DFT results

Task: estimate the linear response in LDA result for TiPd3Pt4 (space group I4/mmm).
Answer: maximum Stoner factor 0.65